Calculated properties

rhombohedral GaSiTe (space group R-3m, no. 166) by r²SCAN -> unit cell volume (hexagonal axes, 18 atoms) 495.9 Å³
GeV3OS4 (space group P-1) by r2SCAN+rVV10 -> cell volume (72 atoms) 1197 Å³
TaAs (space group Fm-3m) by r²SCAN -> unit cell volume (Z = 4) 143.8 Å³
tetragonal In2TeS2 (space group I41md, no. 109) by r2SCAN+rVV10 -> cell volume (Z = 4) 619.6 Å³